First-principles data

Formula & System & Functional & Remark & SD of vertical charge transition level from E_VBM across defect sites (q: +3 → +2) [eV] & SD of vertical charge transition level from E_VBM across defect sites (q: +1 → +2) [eV] \\
\hline
amorphous O-In-Ga-Zn (14.3 at.% In, 14.3 at.% Ga and 14.3 at.% Zn, balance O) & Cu_i & HSE06 & this method missed its lab check; a learned potential made the glass & 0.47 & 0.51 \\